Computed values

Within PBEsol, chalcopyrite CdSiAs2 is found to have a unit cell volume (16 atoms) of 380.0 Å³.